Computed values

OFR2 gives the Ir-Pt-Cu compound IrPt₂Cu₃ (Pmmm) a volume of the unit cell of 79.56 Å³ and a number of formula units Z of 1. r2SCAN+rVV10 gives Tl₂CaS₂ (thallium calcium sulfide) (R3̄m) a volume of the unit cell (hexagonal axes) of 410.9 Å³, a number of atoms in the cell of 15 and a volume per atom of 27.39 Å³. PET-OMAD-S (machine-learned potential) gives Ta₂S₅ (tantalum sulfide) (I4/mmm) a volume of the unit cell of 465.7 Å³ and a number of formula units Z of 2. r²SCAN gives Ca₃GeO₅ (P4̄3m) a volume of the unit cell of 130.0 Å³ and a number of atoms in the cell of 9.